DFT results

formula, symmetry, system, method, remark, result
Rh2Mg2As, No. 127, -, r2SCAN meta-GGA, -, ε2^inter(3 eV) 12; ε2^inter(5 eV) 6.5
CaBe2Ge2-type Co2UP2, -, -, r2SCAN meta-GGA, -, elastic constant C11 295 GPa; elastic constant C12 108 GPa; elastic constant C13 119 GPa; elastic constant C33 334 GPa; elastic constant C44 109 GPa; elastic constant C66 71.8 GPa
CaBa2B2Se4O2, No. 2, -, DFT (PBEsol), doubtful, directional harmonic mean hole mass ⟨1/mh*⟩⁻¹ 1.728 m_e
CuPtLaCa, No. 38, "(100) surface plane, terminated by half a plane of CaPt, with LaCu beneath", r2SCAN meta-GGA, -, surface energy per unit area 1.1 J m-2
WMo2Se4S2, P3m1, electrons, r2SCAN+SOC, "The undoped crystal's own electrons and holes change the coefficient by 10 μV/K or more up to 10¹⁸ per cm³ at 900 K, and the second set's often at heavier doping and lower temperature too. Those values hang on the gap, and on giving electrons and holes the same relaxation time. r2SCAN usually makes a gap too narrow. HSE06 gives these bands a gap of 1.13 eV", S at carrier concentration 1e+18 cm⁻³ and T = 300 K -464 μV K⁻¹; S at carrier concentration 1e+19 cm⁻³ and T = 300 K -266 μV K⁻¹; S at carrier concentration 1e+20 cm⁻³ and T = 300 K -82 μV K⁻¹; S at carrier concentration 1e+21 cm⁻³ and T = 300 K -42 μV K⁻¹
SnAu3Ba4, No. 25, -, r2SCAN meta-GGA, -, G 12.0 GPa; Young's modulus 32.0 GPa; transverse contraction ratio 0.33; density ρ 7.40 g/cm3; B 32.2 GPa; universal anisotropy 0.59
MgCd5S4Te2, No. 156, -, HISS, -, calculated minimum direct energy gap 1.110 eV; directional harmonic mean hole mass ⟨1/mh*⟩⁻¹ 0.350 m_e
NbAs, No. 109, -, r2SCAN+SOC, "The undoped crystal's own electrons and holes change the coefficient by 10 μV/K or more up to 10²⁰ per cm³ at 300 K, up to 10²⁰ at 600 K and up to 10²¹ at 900 K, and the second set's often at heavier doping and lower temperature too. Those values, of which some even have their sign reversed, hang on the overlap, and on giving electrons and holes the same relaxation time. r2SCAN can close a real gap. HSE06 gives these bands no gap", intrinsic σ/τ at 300 K 19 ×10¹⁸ per Ω m s; intrinsic σ/τ at 600 K 35 ×10¹⁸ per Ω m s; intrinsic σ/τ at 900 K 53 ×10¹⁸ per Ω m s